formula & space group & case & functional & remark & result \\
\hline
amorphous La$_{2}$O$_{3}$ & - & nitrogen-on-oxygen substitution (N$_\text{O}$), averaged over sites & HSE06 hybrid DFT & this method failed its lab check; a learned potential made the glass & transition level above valence band (+1/0) 2.62 eV; transition level below conduction band (+1/0) 2.14 eV; transition level above valence band (0/-1) 2.01 eV; transition level below conduction band (0/-1) 2.74 eV; transition level above valence band (+1/-1) 2.32 eV; transition level below conduction band (+1/-1) 2.44 eV \\
amorphous InGaZnO$_{4}$ & - & selenium-on-gallium substitution (Se$_\text{Ga}$), averaged over sites & HSE06 hybrid DFT & this method failed its lab check; a learned potential made the glass & transition level above valence band (+3/+2) 1.38 eV; transition level below conduction band (+3/+2) 1.31 eV; transition level above valence band (+2/+1) 0.62 eV; transition level below conduction band (+2/+1) 2.07 eV; transition level above valence band (+3/+1) 1.00 eV; transition level below conduction band (+3/+1) 1.69 eV \\
lanthanum palladium oxide La$_{2}$Pd$_{2}$O$_{5}$ & P4$_{2}$/m, tetragonal & zirconium-on-lanthanum substitution (Zr$_\text{La}$) & DD-RSH-CAM & further charges may be stable & transition level above valence band (+1/0) 2.66 eV; transition level below conduction band (+1/0) 1.10 eV \\
monoclinic hafnia & - & lutetium–lithium complex (Lu$_\text{Hf}$–Li$_\text{i}$) & PBE0 & some electrons of Lu_Hf–Li_i(-1) may be the host's own & transition level above valence band (0/-1) 5.97 eV \\
TeO3 & R-3c & O vacancy & DD-RSH-CAM & - & transition level above valence band (-1/-2) 3.69 eV; transition level below conduction band (-1/-2) 0.37 eV \\
hexagonal gallium(III) sulfide & P6$_{1}$, hexagonal & tin-on-gallium substitution (Sn$_\text{Ga}$), crystallographic site 6a located at 0.01, 0.33, 0 & HSE06 hybrid DFT & further charges may be stable & transition level above valence band (+1/-1) 1.82 eV; transition level below conduction band (+1/-1) 1.11 eV \\
Cu$_{3}$Ga$_{3}$Se$_{2}$Te$_{4}$ & C2, monoclinic & hydrogen interstitial (H$_\text{i}$) & r2SCAN+rVV10 with HSE06 band edges & - & transition level above valence band (+1/-1) 0.65 eV; transition level below conduction band (+1/-1) 0.66 eV \\
tetragonal magnesium orthotitanate & - & hydrogen interstitial (H$_\text{i}$) & DD-RSH-CAM & - & transition level above valence band (+1/0) 4.92 eV; transition level below conduction band (+1/0) 2.19 eV; transition level above valence band (0/-1) 6.81 eV; transition level below conduction band (0/-1) 0.30 eV \\
tin(IV) sulfite & P2$_{1}$/c, monoclinic & chromium-on-tin substitution (Cr$_\text{Sn}$) & r2SCAN with HSE06 band edges & further charges may be stable & transition level above valence band (0/-1) 1.45 eV; transition level below conduction band (0/-1) 2.93 eV \\
ordered Cd$_{0.5}$Zn$_{0.5}$Se & R3m, rhombohedral & cadmium interstitial (Cd$_\text{i}$) & HSE06 hybrid DFT & further charges may be stable & transition level above valence band (+2/+1) 1.66 eV; transition level below conduction band (+2/+1) 0.07 eV; transition level above valence band (+1/0) 1.71 eV; transition level below conduction band (+1/0) 0.02 eV \\
kotoite (magnesium orthoborate) & - & fluorine-on-oxygen substitution (F$_\text{O}$), Wyckoff site 8h, x = 0.2, y = 0.7, z = 0.36 & HSE06 hybrid DFT & - & transition level above valence band (+1/-1) 4.98 eV; transition level below conduction band (+1/-1) 2.29 eV \\
NH4CsF2 & Pnma & S on N's site & r2SCAN with HSE06 band edges & - & transition level above valence band (+1/-1) 4.92 eV; transition level below conduction band (+1/-1) 2.80 eV \\
magnesium cadmium selenide Mg$_{2}$CdSe$_{3}$ & Cc, monoclinic & aluminum-on-magnesium substitution (Al$_\text{Mg}$), crystallographic site 4a located at 0, 0.08, 0 & DD-RSH-CAM & - & transition level above valence band (+1/0) 3.62 eV; transition level below conduction band (+1/0) 0.05 eV \\
Pb2ZrTiO6 & R3m & interstitial Fe & HSE06 hybrid DFT & further charges may be stable & transition level above valence band (+4/+3) 1.06 eV; transition level below conduction band (+4/+3) 2.84 eV; transition level above valence band (+3/+2) 1.90 eV; transition level below conduction band (+3/+2) 1.99 eV; transition level above valence band (+2/+1) 2.70 eV; transition level below conduction band (+2/+1) 1.19 eV \\
ordered Ba$_{1.5}$Sr$_{1.5}$SbN & P6$_{3}$/mmc, hexagonal & vacancy on the nitrogen sublattice (V$_\text{N}$) & r2SCAN+rVV10 with HSE06 band edges & further charges may be stable & transition level above valence band (+3/+2) 0.04 eV; transition level below conduction band (+3/+2) 1.31 eV; transition level above valence band (+2/+1) 1.08 eV; transition level below conduction band (+2/+1) 0.26 eV \\
alpha-germanium & - & chlorine interstitial (Cl$_\text{i}$) & r2SCAN with HSE06 band edges & - & transition level above valence band (+1/0) 0.76 eV; transition level below conduction band (+1/0) 0.00 eV \\
La2Ti2O7 & P21 & Zr on La's site, site 2a at 0.28 0.1 0.61 & HSE06 hybrid DFT & - & transition level above valence band (+1/0) 3.86 eV; transition level below conduction band (+1/0) 0.70 eV \\
barium titanium fluoride BaTi$_{2}$F$_{10}$ & C2/c, monoclinic & tantalum-on-titanium substitution (Ta$_\text{Ti}$) & DD-RSH-CAM & further charges may be stable & transition level above valence band (+1/0) 7.05 eV; transition level below conduction band (+1/0) 2.78 eV \\
InNbO4 & C2/m & Mg on In's site & r2SCAN with HSE06 band edges & - & transition level above valence band (+1/-1) 0.86 eV; transition level below conduction band (+1/-1) 4.20 eV \\
amorphous Hf$_{2}$Si$_{2}$N$_{2}$O$_{5}$ & - & chlorine interstitial (Cl$_\text{i}$), averaged over sites & HSE06 hybrid DFT & this method failed its lab check in oxides; a learned potential made the glass & transition level above valence band (+1/0) 1.44 eV; transition level below conduction band (+1/0) 2.95 eV; transition level above valence band (0/-1) 1.20 eV; transition level below conduction band (0/-1) 3.18 eV; transition level above valence band (+1/-1) 1.32 eV; transition level below conduction band (+1/-1) 3.07 eV \\
calcium gallium oxide CaGa$_{4}$O$_{7}$ & C2/c, monoclinic & vacancy on the oxygen sublattice (V$_\text{O}$), 4e Wyckoff site, (x, y, z) = (0, 0.46, 0.25) & r2SCAN with HSE06 band edges & further charges may be stable & transition level above valence band (+2/0) 2.60 eV; transition level below conduction band (+2/0) 1.88 eV \\
MgO$_{10}$P$_{2}$Ti$_{2}$ & P2$_{1}$/c, monoclinic & oxygen interstitial (O$_\text{i}$) & HSE06 hybrid DFT & - & transition level above valence band (+2/+1) 1.12 eV; transition level below conduction band (+2/+1) 3.95 eV; transition level above valence band (+1/0) 1.97 eV; transition level below conduction band (+1/0) 3.10 eV; transition level above valence band (0/-2) 3.25 eV; transition level below conduction band (0/-2) 1.81 eV \\
thallium vanadium selenide Tl$_{3}$VSe$_{4}$ & I-43m, cubic & lead-on-thallium substitution (Pb$_\text{Tl}$) & r2SCAN+rVV10 with HSE06 band edges & - & transition level above valence band (+1/0) 1.48 eV; transition level below conduction band (+1/0) 0.82 eV \\
RbSmO2 & R-3m & Sm on Rb's site & r2SCAN with HSE06 band edges & further charges may be stable; 4f levels left out & transition level above valence band (+2/+1) 4.21 eV; transition level below conduction band (+2/+1) 0.72 eV \\
ordered LiTa$_{0.125}$Nb$_{0.875}$O$_{3}$ & R3, rhombohedral & tungsten-on-niobium substitution (W$_\text{Nb}$), site multiplicity 9, Wyckoff letter b, coordinates 0.17, 0.83, 0.11 & HSE06 hybrid DFT & - & transition level above valence band (+1/0) 4.18 eV; transition level below conduction band (+1/0) 0.95 eV \\
tetragonal calcium tungstate & - & fluorine-on-oxygen substitution (F$_\text{O}$) & HSE06 hybrid DFT & - & transition level above valence band (+1/0) 4.08 eV; transition level below conduction band (+1/0) 1.61 eV \\
NaAu(IO3)4 & P1 & Na vacancy & r2SCAN with HSE06 band edges & - & transition level above valence band (0/-1) 1.07 eV; transition level below conduction band (0/-1) 2.52 eV \\
calcium metavanadate & C2/m, monoclinic & molybdenum-on-vanadium substitution (Mo$_\text{V}$) & HSE06 hybrid DFT & - & transition level above valence band (+1/0) 3.47 eV; transition level below conduction band (+1/0) 1.04 eV \\
silver cadmium indium selenide AgCd$_{2}$InSe$_{4}$ & I-42m, tetragonal & magnesium-on-indium substitution (Mg$_\text{In}$) & r2SCAN+rVV10 with HSE06 band edges & - & transition level above valence band (0/-1) 0.07 eV; transition level below conduction band (0/-1) 1.13 eV \\
Ag$_{2}$MgS$_{4}$Si & I-4, tetragonal & fluorine-on-sulfur substitution (F$_\text{S}$) & HSE06 hybrid DFT & - & transition level above valence band (+1/-1) 2.17 eV; transition level below conduction band (+1/-1) 0.76 eV \\
rubidium dysprosium sulfide RbDyS$_{2}$ & R-3m, rhombohedral & zirconium-on-dysprosium substitution (Zr$_\text{Dy}$) & DD-RSH-CAM & further charges may be stable; 4f levels left out & transition level above valence band (+1/0) 3.16 eV; transition level below conduction band (+1/0) 0.79 eV; transition level above valence band (0/-1) 3.86 eV; transition level below conduction band (0/-1) 0.09 eV \\
CuInHfS4 & Imma & In on Hf's site & DD-RSH-CAM & - & transition level above valence band (0/-1) 0.02 eV; transition level below conduction band (0/-1) 1.63 eV \\